DFT results

Q: What does strained cells' stresses (r2SCAN) give for BaMg2P2 in No. 164?
A: The longitudinal modulus, as AMSET was given it is 109 GPa.

Task: estimate the r²SCAN result for BaIn2Sb4 in No. 62 (temperature: 600, carriers: electrons, doping: 19).
Answer: longitudinal modulus, as AMSET was given it 61 GPa

Q: What does strained cells' stresses (r2SCAN+rVV10) give for Lu3CuGeSe7 in No. 173?
A: The longitudinal modulus, as AMSET was given it is 101 GPa.